Simulation summary

formula & symmetry & method & result \\
\hline
Bi6AgBa3Se13 & P21/m, No. 11 & r²SCAN+rVV10 & energy above hull 20 meV/atom; cohesive energy 3.56 eV/atom; states at Fermi level 0.23 per eV per atom; unenhanced Sommerfeld coefficient 12.4 mJ/(mol K²); density 6.92 g/cm³; formation energy with spin-orbit coupling -0.871 eV/atom \\
Ga4RhNiSr2 & Amm2, No. 38 & r2SCAN & energy above hull 41 meV/atom; cohesive energy 3.70 eV/atom; states at Fermi level 0.46 per eV per atom; unenhanced Sommerfeld coefficient 8.64 mJ/(mol K²); density 6.18 g/cm³ \\
Zn2SrNaF8 & I-4, No. 82 & r2SCAN & energy above hull 74 meV/atom; cohesive energy 3.86 eV/atom; states at Fermi level 0.67 per eV per atom; unenhanced Sommerfeld coefficient 19.1 mJ/(mol K²); density 4.01 g/cm³ \\
CoCu3Rb2F12 & C2/m, No. 12 & r²SCAN+U & energy above hull 0.0 meV/atom; states at Fermi level 0.07 per eV per atom; unenhanced Sommerfeld coefficient 2.9 mJ/(mol K²); density 4.09 g/cm³ \\
AlCuSc4 & Cm, No. 8 & r2SCAN & energy above hull 76 meV/atom; cohesive energy 4.15 eV/atom; states at Fermi level 0.59 per eV per atom; unenhanced Sommerfeld coefficient 8.28 mJ/(mol K²); density 3.55 g/cm³ \\
Pd7InBi2P2 & I4/mmm & r2SCAN & energy above hull 65 meV/atom; cohesive energy 3.96 eV/atom; states at Fermi level 0.29 per eV per atom; unenhanced Sommerfeld coefficient 8.3 mJ/(mol K²); density 9.70 g/cm³; formation energy with spin-orbit coupling -0.410 eV/atom \\
NbCu6O8 & F222, No. 22 & r²SCAN+U & energy above hull 138 meV/atom; states at Fermi level 0.05 per eV per atom; unenhanced Sommerfeld coefficient 1.8 mJ/(mol K²); density 5.24 g/cm³ \\
Ni3FeTi8 & P4/mmm, No. 123 & r2SCAN & energy above hull 19 meV/atom; cohesive energy 4.90 eV/atom; states at Fermi level 0.76 per eV per atom; unenhanced Sommerfeld coefficient 21.5 mJ/(mol K²); density 5.94 g/cm³ \\
ZnNbHf & Amm2, No. 38 & r2SCAN & energy above hull 82 meV/atom; cohesive energy 4.84 eV/atom; states at Fermi level 0.87 per eV per atom; unenhanced Sommerfeld coefficient 6.12 mJ/(mol K²); density 10.42 g/cm³; formation energy with spin-orbit coupling -0.085 eV/atom \\
Ir2La3Ca & Ibam, No. 72 & r2SCAN & energy above hull 7 meV/atom; cohesive energy 5.31 eV/atom; states at Fermi level 0.62 per eV per atom; unenhanced Sommerfeld coefficient 8.76 mJ/(mol K²); density 7.76 g/cm³; formation energy with spin-orbit coupling -0.602 eV/atom \\
Y5CS5 & C2/m, No. 12 & r2SCAN & energy above hull 19 meV/atom; cohesive energy 5.99 eV/atom; states at Fermi level 0.19 per eV per atom; unenhanced Sommerfeld coefficient 5.0 mJ/(mol K²); density 4.21 g/cm³ \\
AlZn2Sr4Si5 & P-6m2, No. 187 & r2SCAN & energy above hull 41 meV/atom; cohesive energy 3.55 eV/atom; states at Fermi level 0.35 per eV per atom; unenhanced Sommerfeld coefficient 10.1 mJ/(mol K²); density 3.74 g/cm³ \\
Ga4YbGe2 & I4cm, No. 108 & r2SCAN & energy above hull 91 meV/atom; cohesive energy 3.24 eV/atom; states at Fermi level 0.39 per eV per atom; unenhanced Sommerfeld coefficient 6.51 mJ/(mol K²); density 7.18 g/cm³; formation energy with spin-orbit coupling -0.218 eV/atom \\
AlNi4La2P3 & P-4m2, No. 115 & r2SCAN & energy above hull 101 meV/atom; cohesive energy 5.00 eV/atom; states at Fermi level 0.46 per eV per atom; unenhanced Sommerfeld coefficient 10.9 mJ/(mol K²); density 6.72 g/cm³ \\
Ga3Ru4Mo & I4/mmm, No. 139 & r2SCAN & energy above hull 0.0 meV/atom; cohesive energy 5.25 eV/atom; states at Fermi level 0.27 per eV per atom; unenhanced Sommerfeld coefficient 5.04 mJ/(mol K²); density 10.68 g/cm³ \\
GaFe2Si & P4/mmm, No. 123 & r2SCAN & energy above hull 141 meV/atom; cohesive energy 4.27 eV/atom; states at Fermi level 0.71 per eV per atom; unenhanced Sommerfeld coefficient 6.72 mJ/(mol K²); density 8.00 g/cm³ \\
Ir3NiLa2Si4 & P-4m2, No. 115 & r2SCAN & energy above hull 53 meV/atom; cohesive energy 6.24 eV/atom; states at Fermi level 0.59 per eV per atom; unenhanced Sommerfeld coefficient 13.9 mJ/(mol K²); density 9.78 g/cm³; formation energy with spin-orbit coupling -0.984 eV/atom \\
Hf4ZnC2Sb & P-6m2 & r2SCAN & energy above hull 81 meV/atom; cohesive energy 6.30 eV/atom; states at Fermi level 0.46 per eV per atom; unenhanced Sommerfeld coefficient 8.64 mJ/(mol K²); density 11.45 g/cm³; formation energy with spin-orbit coupling -0.712 eV/atom \\
Ga2Au3Pd & C2/m, No. 12 & r2SCAN & energy above hull 72 meV/atom; cohesive energy 3.57 eV/atom; states at Fermi level 0.26 per eV per atom; unenhanced Sommerfeld coefficient 3.72 mJ/(mol K²); density 13.89 g/cm³; formation energy with spin-orbit coupling -0.228 eV/atom \\
SnPd2Se3 & P-3m1, No. 164 & r2SCAN & energy above hull 52 meV/atom; cohesive energy 3.55 eV/atom; states at Fermi level 0.74 per eV per atom; unenhanced Sommerfeld coefficient 10.44 mJ/(mol K²); density 7.41 g/cm³; formation energy with spin-orbit coupling -0.375 eV/atom \\
Al2ZnLa4 & R-3m, No. 166 & r2SCAN & energy above hull 101 meV/atom; cohesive energy 3.75 eV/atom; states at Fermi level 0.95 per eV per atom; unenhanced Sommerfeld coefficient 15.68 mJ/(mol K²); density 5.26 g/cm³ \\
Ca3Rh2As3 & Cmcm & r2SCAN & energy above hull 75 meV/atom; cohesive energy 4.25 eV/atom; states at Fermi level 0.47 per eV per atom; unenhanced Sommerfeld coefficient 8.96 mJ/(mol K²); density 5.60 g/cm³ \\
Ni9IrGa2 & P4/mmm & r2SCAN & energy above hull 17 meV/atom; cohesive energy 4.73 eV/atom; states at Fermi level 0.91 per eV per atom; unenhanced Sommerfeld coefficient 25.7 mJ/(mol K²); density 10.56 g/cm³; formation energy with spin-orbit coupling -0.176 eV/atom \\
Ga2PtIrCa & P4/nmm, No. 129 & r2SCAN & energy above hull 0.0 meV/atom; cohesive energy 4.94 eV/atom; states at Fermi level 0.37 per eV per atom; unenhanced Sommerfeld coefficient 4.35 mJ/(mol K²); density 10.18 g/cm³; formation energy with spin-orbit coupling -0.806 eV/atom \\